{"compound": "Na2PbI4", "space_group": "Cmmm", "system": "Li on Pb's site, in the growth that favours it most", "method": "r²SCAN+rVV10 with HSE06 band edges", "remark": "further charges may be stable", "formation energy (charge 0, Fermi level at VBM) [eV]": 1.58, "formation energy (charge -1, Fermi level at VBM) [eV]": 2.28}
{"compound": "InAlP₂", "space_group": "No. 115", "system": "Al self-interstitial, under the most favorable growth conditions for the defect", "method": "r²SCAN with HSE06 band edges", "remark": "further charges may be stable", "formation energy (charge +3, Fermi level at VBM) [eV]": 0.05, "formation energy (charge +2, Fermi level at VBM) [eV]": 1.08, "formation energy (charge +1, Fermi level at VBM) [eV]": 2.51, "formation energy (charge 0, Fermi level at VBM) [eV]": 4.62, "formation energy (charge -1, Fermi level at VBM) [eV]": 6.57}
{"compound": "enargite Cu₃AsS₄", "system": "N replacing S, Wyckoff position 2a at (0, 0.16, 0.37), chemical potentials most favourable to the defect", "method": "r²SCAN with HSE06 band edges", "remark": "further charges may be stable", "formation energy (charge -1, Fermi level at VBM) [eV]": 3.46}
{"compound": "MgSn₂O₃", "space_group": "No. 62", "system": "Cl replacing O, 4c site (0.04, 0.25, 0.27), most favorable growth conditions for this defect", "method": "r²SCAN with HSE06 band edges", "remark": "further charges may be stable", "formation energy (charge +1, Fermi level at VBM) [eV]": 0.47}
{"compound": "AgCd2GaS4", "space_group": "Pmn21", "system": "Eu on Cd's site, in the growth that favours it most", "method": "r²SCAN with HSE06 band edges", "formation energy (charge +1, Fermi level at VBM) [eV]": 0.08, "formation energy (charge 0, Fermi level at VBM) [eV]": 0.94}
{"compound": "B-Ta2O5", "space_group": "C2/c", "system": "C on Ta's site, in the growth that favours it most", "method": "r²SCAN with HSE06 band edges", "formation energy (charge 0, Fermi level at VBM) [eV]": 3.34, "formation energy (charge -1, Fermi level at VBM) [eV]": 4.45}
{"compound": "Ag₂Ta₄O₁₁", "space_group": "No. 167", "system": "Ta self-interstitial, in equilibrium with the host's decomposition products", "method": "r²SCAN with HSE06 band edges", "remark": "further charges may be stable", "formation energy (charge +5, Fermi level at VBM) [eV]": -4.73, "formation energy (charge +2, Fermi level at VBM) [eV]": 4.26, "formation energy (charge +1, Fermi level at VBM) [eV]": 7.93}
{"compound": "K₂Ca₆Si₄O₁₅", "space_group": "No. 13", "system": "interstitial H, under the most favorable growth conditions for the defect", "method": "r²SCAN with HSE06 band edges", "formation energy (charge +1, Fermi level at VBM) [eV]": -1.89, "formation energy (charge 0, Fermi level at VBM) [eV]": 3.28, "formation energy (charge -1, Fermi level at VBM) [eV]": 6.61}
{"compound": "GaSe₂", "space_group": "No. 1", "system": "O replacing Se, Wyckoff position 1a at (0.84, 0.42, 0.97), chemical potentials most favourable to the defect", "method": "r²SCAN+rVV10 with HSE06 band edges", "formation energy (charge +1, Fermi level at VBM) [eV]": 1.19, "formation energy (charge 0, Fermi level at VBM) [eV]": 1.04, "formation energy (charge -1, Fermi level at VBM) [eV]": 2.28, "formation energy (charge -2, Fermi level at VBM) [eV]": 4.13}
{"compound": "Zn₂SeS", "space_group": "No. 156", "system": "S-on-Se antisite defect, under the most favorable growth conditions for the defect", "method": "r²SCAN with HSE06 band edges", "formation energy (charge 0, Fermi level at VBM) [eV]": -0.05}
{"compound": "Li₈N₂Te", "space_group": "No. 109", "system": "Mg replacing Li, Wyckoff position 8b at (0, 0.15, 0.18), most favourable chemical potential limit for the defect", "method": "r²SCAN with HSE06 band edges", "remark": "further charges may be stable", "formation energy (charge +1, Fermi level at VBM) [eV]": -1.06, "formation energy (charge -1, Fermi level at VBM) [eV]": 5.78}
{"compound": "scheelite-type dysprosium niobate", "system": "Dy self-interstitial, under the most favorable growth conditions for the defect", "method": "r²SCAN with HSE06 band edges", "formation energy (charge +3, Fermi level at VBM) [eV]": -5.62, "formation energy (charge +2, Fermi level at VBM) [eV]": -2.26}
{"compound": "indium arsenide", "system": "Te replacing As, under the most favorable growth conditions for the defect", "method": "r²SCAN+rVV10 with HSE06 band edges", "formation energy (charge +1, Fermi level at VBM) [eV]": -0.43, "formation energy (charge 0, Fermi level at VBM) [eV]": -0.01}
{"compound": "orthorhombic germanium monosulfide", "system": "Ge-on-S antisite defect, under the most favorable growth conditions for the defect", "method": "r²SCAN+rVV10 with HSE06 band edges", "remark": "further charges may be stable", "formation energy (charge +2, Fermi level at VBM) [eV]": 1.40, "formation energy (charge +1, Fermi level at VBM) [eV]": 1.70, "formation energy (charge 0, Fermi level at VBM) [eV]": 1.95, "formation energy (charge -1, Fermi level at VBM) [eV]": 2.68, "formation energy (charge -2, Fermi level at VBM) [eV]": 3.36}
{"compound": "MgZnSe₂", "space_group": "No. 31", "system": "Se vacancy, Wyckoff position 2a at (0, 0.43, 0.13), chemical potentials most favourable to the defect", "method": "r²SCAN+rVV10 with HSE06 band edges", "remark": "further charges may be stable", "formation energy (charge +2, Fermi level at VBM) [eV]": -0.72, "formation energy (charge 0, Fermi level at VBM) [eV]": 2.31, "formation energy (charge -1, Fermi level at VBM) [eV]": 5.17, "formation energy (charge -2, Fermi level at VBM) [eV]": 7.97, "formation energy (charge -3, Fermi level at VBM) [eV]": 11.96}
{"compound": "CdZnSe2", "space_group": "P-4m2", "system": "Cd vacancy, in the growth that favours it most", "method": "r²SCAN+rVV10 with HSE06 band edges", "remark": "further charges may be stable", "formation energy (charge +2, Fermi level at VBM) [eV]": 1.68, "formation energy (charge +1, Fermi level at VBM) [eV]": 2.22, "formation energy (charge 0, Fermi level at VBM) [eV]": 2.23, "formation energy (charge -1, Fermi level at VBM) [eV]": 2.40, "formation energy (charge -2, Fermi level at VBM) [eV]": 3.28}
{"compound": "Ca₅Al₂Sb₆", "space_group": "No. 55", "system": "O replacing Sb, lattice site 4h, frac. coords 0.02 0.4 0.5, in the growth limit where the defect forms most readily", "method": "r²SCAN+rVV10 with HSE06 band edges", "remark": "further charges may be stable", "formation energy (charge -1, Fermi level at VBM) [eV]": 1.65}
{"compound": "aluminum nitride", "space_group": "No. 136", "system": "N-on-Al antisite defect, under the most favorable growth conditions for the defect", "method": "r²SCAN with HSE06 band edges", "formation energy (charge +2, Fermi level at VBM) [eV]": 5.86, "formation energy (charge +1, Fermi level at VBM) [eV]": 6.89, "formation energy (charge 0, Fermi level at VBM) [eV]": 9.22, "formation energy (charge -1, Fermi level at VBM) [eV]": 11.76, "formation energy (charge -2, Fermi level at VBM) [eV]": 14.87, "formation energy (charge -3, Fermi level at VBM) [eV]": 19.01}
{"compound": "rhombohedral antimony telluride", "space_group": "No. 166", "system": "F replacing Te, Wyckoff position 3a at (0, 0, 0), chemical potentials most favourable to the defect", "method": "r²SCAN+rVV10 with HSE06 band edges", "formation energy (charge +1, Fermi level at VBM) [eV]": 0.95}
{"compound": "RbLiHfS₃", "space_group": "No. 63", "system": "Co replacing Hf, under the most favorable growth conditions for the defect", "method": "r²SCAN with HSE06 band edges", "formation energy (charge +3, Fermi level at VBM) [eV]": 1.11, "formation energy (charge +2, Fermi level at VBM) [eV]": 1.11, "formation energy (charge +1, Fermi level at VBM) [eV]": 1.49, "formation energy (charge 0, Fermi level at VBM) [eV]": 2.08, "formation energy (charge -1, Fermi level at VBM) [eV]": 2.80, "formation energy (charge -2, Fermi level at VBM) [eV]": 4.04}
{"compound": "Ba₃Sn₂P₄", "space_group": "No. 14", "system": "Se replacing P, at (0.07, 0.68, 0.2), Wyckoff 4e, for the growth condition that minimizes the defect's E_f", "method": "r²SCAN+rVV10 with HSE06 band edges", "remark": "further charges may be stable", "formation energy (charge +1, Fermi level at VBM) [eV]": -0.21, "formation energy (charge -1, Fermi level at VBM) [eV]": 2.35}
{"compound": "In₂Ti₂O₇", "space_group": "No. 12", "system": "N replacing O, 4i site, fractional coordinates 0.43, 0, 0.73, growth regime where this defect forms most readily", "method": "r²SCAN with HSE06 band edges", "formation energy (charge +2, Fermi level at VBM) [eV]": -0.59, "formation energy (charge 0, Fermi level at VBM) [eV]": 2.98, "formation energy (charge -1, Fermi level at VBM) [eV]": 5.07}
{"compound": "LiInMo₃O₈", "space_group": "No. 156", "system": "In-on-Mo antisite defect, under the most favorable growth conditions for the defect", "method": "r²SCAN with HSE06 band edges", "remark": "further charges may be stable", "formation energy (charge +1, Fermi level at VBM) [eV]": 1.27, "formation energy (charge 0, Fermi level at VBM) [eV]": 2.44, "formation energy (charge -1, Fermi level at VBM) [eV]": 4.45}
{"compound": "BiSb₃Se₆", "space_group": "No. 11", "system": "Sn replacing Sb, at (0.94, 0.25, 0.17), Wyckoff 2e, for the growth condition that minimizes the defect's E_f", "method": "r²SCAN+rVV10 with HSE06 band edges", "formation energy (charge 0, Fermi level at VBM) [eV]": 0.47, "formation energy (charge -1, Fermi level at VBM) [eV]": 0.47}